YZr4O9 in P1 was studied in hybrid DFT (HSE06), where its calculated band-gap energy equals 0.96 eV.